{"formula": "Fe2RhCo", "sg": "P4/mmm", "xc": "DFT (PBEsol)", "magnetic moment per formula unit [μB]": 8.56}